DFT results

Formula; Space group; Functional; Result
rhombohedral BiRbS₂; R3̄m, rhombohedral; WC; "volume of the unit cell (hexagonal axes, Z = 3) 336.5 Å³; volume per atom 28.04 Å³"
rhombohedral CuRu₃Y₂; R3̄m, rhombohedral; PBEsol; "unit cell volume (hexagonal axes) 303.6 Å³; number of atoms in the cell 18"
orthorhombic TiWO₄; Cmmm, orthorhombic; PBE; "conventional cell volume (Z = 2) 133.1 Å³; volume per atom 11.09 Å³"
HfMn3Pt12; P4/mmm; r2SCAN; "unit cell volume 244.0 Å³; number of atoms in the cell 16; volume per atom 15.25 Å³"
orthorhombic Ta₂SiC; Immm, orthorhombic; r2SCAN; "conventional cell volume 117.1 Å³; number of formula units Z 2"
tetragonal SrNa₂SiO₄; I4̄2m, tetragonal; PBEsol+D3; "unit cell volume 205.0 Å³; number of formula units Z 2"
Li2Ge(CN2)2; P-3m1; r2SCAN+rVV10; volume of the unit cell (Z = 1) 104.9 Å³
rhombohedral Hg₃S₂Se; R3, rhombohedral; PET-MAD-S 1.6+D3(BJ) (machine-learned potential); "cell volume (hexagonal axes) 966.8 Å³; number of formula units Z 6; volume per atom 26.86 Å³"
Hg5ZnSTe5; P3m1; PET-OMat-S+D3(BJ) (machine-learned potential); unit-cell volume (Z = 1) 389.1 Å³
tetragonal Ir₃RuSc₄; I4/mmm, tetragonal; PBEsol; unit cell volume (16 atoms) 257.3 Å³
tetragonal GaZnSrGe₂; I4̄m2, tetragonal; r2SCAN; "unit cell volume 212.3 Å³; number of formula units Z 2"
Cu2Ag3Sn; Cmmm; PBEsol; "cell volume 190.6 Å³; number of formula units Z 2"
trigonal Fe₉CrMo₂Lu₆; P3̄m1, trigonal; r2SCAN; "volume of the unit cell 296.5 Å³; number of formula units Z 1; volume per atom 16.47 Å³"
ZrMoBC; Cmcm; r2SCAN; "unit cell volume (Z = 4) 187.5 Å³; volume per atom 11.72 Å³"
trigonal AlInPAs; P3m1, trigonal; SCAN+rVV10; "unit cell volume 95.80 Å³; number of formula units Z 1"
Ruddlesden-Popper Ba2ZrO4; I4/mmm; r2SCAN; volume of the unit cell (Z = 2) 237.3 Å³
cubic Ti₃MgN₄; Pm3̄m, cubic; r2SCAN; "volume of the unit cell 75.76 Å³; number of formula units Z 1"
ScAl3N4; Cm; PBE; "unit cell volume 369.9 Å³; number of formula units Z 4"
Ti5Ta; P-62m; PBEsol; "unit-cell volume 101.6 Å³; number of atoms in the cell 6"
monoclinic ZnCd₂MgTe₄; Cm, monoclinic; MACE-MPA-0 (machine-learned potential); "cell volume 552.5 Å³; number of formula units Z 2; volume per atom 34.53 Å³"
orthorhombic Ni₇Pt₂Fe₂Mn; Pmm2, orthorhombic; PET-OMat-S (machine-learned potential); "volume of the conventional unit cell 144.5 Å³; number of atoms in the cell 12"
tetragonal Sn₂HgBeAs₄; I4̄, tetragonal; PET-OMat-S+D3(BJ) (machine-learned potential); "unit-cell volume 400.0 Å³; number of formula units Z 2; volume per atom 25.00 Å³"
Mg6Tl2N; Fm-3m; r2SCAN; "volume of the unit cell 692.1 Å³; number of formula units Z 4"
alpha-bismuth triselenide; -; SevenNet-l3i5+D3(BJ) (machine-learned potential); "volume of the unit cell (hexagonal axes, Z = 3) 424.0 Å³; volume per atom 28.26 Å³"